Formula	Space group	Method	Shear modulus G [GPa]	E-modulus [GPa]	Poisson's ratio	Density [g/cm^3]	Bulk modulus −V(∂P/∂V) [GPa]	Universal anisotropy factor AU
monoclinic Fe6O7F5	Pm, No. 6	r²SCAN+U	63.5	165	0.30	4.59	124	1.8